SrCaLa (P4/nmm) | r²SCAN | worst-axis resistivity scaling figure of merit ρ_0 × λ 36.0 ×10⁻¹⁶ Ω m²
TiIrZn2 (Pmmn) | r²SCAN | worst-axis resistivity scaling figure of merit ρ_0 × λ 21.9 ×10⁻¹⁶ Ω m²
TaPd5Al2 (I4/mmm) | r²SCAN | worst-axis resistivity scaling figure of merit ρ_0 × λ 60.8 ×10⁻¹⁶ Ω m² | charge-current spin polarization P_j 3 %
LuFe2B2 (I4/mmm) | r²SCAN | worst-axis resistivity scaling figure of merit ρ_0 × λ 14.2 ×10⁻¹⁶ Ω m² | charge-current spin polarization P_j 56 %
TiTa2Al2 (P4/mbm) | r²SCAN | worst-axis resistivity scaling figure of merit ρ_0 × λ 32.0 ×10⁻¹⁶ Ω m²
La6CoIr2Au (R3) | r²SCAN | worst-axis resistivity scaling figure of merit ρ_0 × λ 36.3 ×10⁻¹⁶ Ω m²
Pt8Ge (I4/mmm) | r²SCAN | worst-axis resistivity scaling figure of merit ρ_0 × λ 7.51 ×10⁻¹⁶ Ω m²
HfTi4In (Cmmm) | r²SCAN | worst-axis resistivity scaling figure of merit ρ_0 × λ 40.0 ×10⁻¹⁶ Ω m²